Calculated properties

[linear response in r2SCAN] ZnInGa3 (No. 107): electron-phonon coupling constant λ (r2SCAN) = 0.96